Simulation summary

Ta5Sb4 in I4/m
functional: DFT-r2SCAN
vibrational entropy (50 K): 36.0 J/(mol K)
vibrational entropy (100 K): 118.8 J/(mol K)
vibrational entropy (200 K): 247.5 J/(mol K)
vibrational entropy (298 K): 332.1 J/(mol K)
vibrational entropy (600 K): 485.1 J/(mol K)
vibrational entropy (1000 K): 599.4 J/(mol K)